Calculated properties

Ba₃Ge₂N₂ in P2₁/m was studied in HSE06+SOC, where its intrinsic thermopower at 300 K with a scattering rate proportional to the density of states equals -9 uV/K, its intrinsic thermopower at 600 K with a scattering rate proportional to the density of states equals -19 uV/K and its intrinsic thermopower at 900 K with a scattering rate proportional to the density of states equals -29 uV/K. Within r2SCAN+SOC, SnP₃ in R3̄m (remark: The undoped crystal's own electrons and holes change the coefficient by 10 μV/K or more up to 10²¹ per cm³ at 300 K, up to 10²¹ at 600 K and up to 10²¹ at 900 K, and the second set's often at heavier doping and lower temperature too. Those values hang on the overlap, and on giving electrons and holes the same relaxation time. r2SCAN can close a real gap. HSE06 gives these bands no gap) is found to have an intrinsic thermopower at 300 K with a scattering rate proportional to the density of states of 7 uV/K, an intrinsic thermopower at 600 K with a scattering rate proportional to the density of states of 12 uV/K and an intrinsic thermopower at 900 K with a scattering rate proportional to the density of states of 14 uV/K. WMo2Se6 in P3m1 was studied in r2SCAN+SOC (remark: The undoped crystal's own electrons and holes change the coefficient by 10 μV/K or more up to 10¹⁸ per cm³ at 900 K, and the second set's often at heavier doping and lower temperature too. Those values hang on the gap, and on giving electrons and holes the same relaxation time. r2SCAN usually makes a gap too narrow. HSE06 gives these bands a gap of 1.30 eV), where its intrinsic thermopower at 600 K with a scattering rate proportional to the density of states equals 533 uV/K and its intrinsic thermopower at 900 K with a scattering rate proportional to the density of states equals 393 uV/K. SnHgTl₂Se₄ in I4̄2m was studied in r2SCAN+SOC (remark: The undoped crystal's own electrons and holes change the coefficient by 10 μV/K or more up to 10¹⁹ per cm³ at 900 K, and the second set's often at heavier doping and lower temperature too. Those values hang on the gap, and on giving electrons and holes the same relaxation time. r2SCAN usually makes a gap too narrow. HSE06 gives these bands a gap of 0.91 eV), where its intrinsic thermopower at 600 K with a scattering rate proportional to the density of states equals 224 uV/K and its intrinsic thermopower at 900 K with a scattering rate proportional to the density of states equals 144 uV/K. Within r2SCAN+SOC, HgP₂ in P6₃/mmc (remark: The undoped crystal's own electrons and holes change the coefficient by 10 μV/K or more up to 10¹⁹ per cm³ at 600 K and up to 10²⁰ at 900 K, and the second set's often at heavier doping and lower temperature too. Those values, of which some even have their sign reversed, hang on the gap, and on giving electrons and holes the same relaxation time. r2SCAN usually makes a gap too narrow. HSE06 gives these bands a gap of 0.27 eV) is found to have an intrinsic thermopower at 300 K with a scattering rate proportional to the density of states of 420 uV/K, an intrinsic thermopower at 600 K with a scattering rate proportional to the density of states of 192 uV/K and an intrinsic thermopower at 900 K with a scattering rate proportional to the density of states of 74 uV/K. PtF₄ in Fdd2 was studied in r2SCAN+SOC (remark: The undoped crystal's own electrons and holes change the coefficient by 10 μV/K or more up to 10¹⁸ per cm³ at 900 K, and the second set's often at heavier doping and lower temperature too. Those values hang on the gap, and on giving electrons and holes the same relaxation time. r2SCAN usually makes a gap too narrow. HSE06 gives these bands a gap of 3.33 eV; The holes are so heavy that they may hop rather than move in bands, which the calculation assumes), where its intrinsic thermopower at 900 K with a scattering rate proportional to the density of states equals -516 uV/K. Within HSE06+SOC, LaP₇ in P2₁/c is found to have an intrinsic thermopower at 900 K with a scattering rate proportional to the density of states of -660 uV/K. Within r2SCAN+SOC, Sn₃TeS₈ in R3̄m (remark: The undoped crystal's own electrons and holes change the coefficient by 10 μV/K or more up to 10¹⁹ per cm³ at 600 K and up to 10¹⁹ at 900 K, and the second set's often at heavier doping and lower temperature too. Those values, of which some even have their sign reversed, hang on the gap, and on giving electrons and holes the same relaxation time. r2SCAN usually makes a gap too narrow. HSE06 gives these bands a gap of 0.96 eV) is found to have an intrinsic thermopower at 300 K with a scattering rate proportional to the density of states of -887 uV/K, an intrinsic thermopower at 600 K with a scattering rate proportional to the density of states of -457 uV/K and an intrinsic thermopower at 900 K with a scattering rate proportional to the density of states of -310 uV/K. Within HSE06+SOC, half-Heusler NiScSb is found to have an intrinsic thermopower at 300 K with a scattering rate proportional to the density of states of 496 uV/K, an intrinsic thermopower at 600 K with a scattering rate proportional to the density of states of 253 uV/K and an intrinsic thermopower at 900 K with a scattering rate proportional to the density of states of 172 uV/K. Within HSE06+SOC, orthorhombic Bi2Se3 in Pnma is found to have an intrinsic thermopower at 600 K with a scattering rate proportional to the density of states of -704 uV/K and an intrinsic thermopower at 900 K with a scattering rate proportional to the density of states of -481 uV/K. Cu₂YLiP₂ in P3̄m1 was studied in r2SCAN+SOC (remark: The undoped crystal's own electrons and holes change the coefficient by 10 μV/K or more up to 10²⁰ per cm³ at 300 K, up to 10²¹ at 600 K and up to 10²¹ at 900 K, and the second set's often at heavier doping and lower temperature too. Those values, of which some even have their sign reversed, hang on the overlap, and on giving electrons and holes the same relaxation time. r2SCAN can close a real gap. HSE06 gives these bands no gap), where its intrinsic thermopower at 300 K with a scattering rate proportional to the density of states equals -7 uV/K, its intrinsic thermopower at 600 K with a scattering rate proportional to the density of states equals -12 uV/K and its intrinsic thermopower at 900 K with a scattering rate proportional to the density of states equals -13 uV/K. defect chalcopyrite HgGa2Se4 in I-4 was studied in r2SCAN+SOC, where its intrinsic thermopower at 900 K with a scattering rate proportional to the density of states equals -741 uV/K.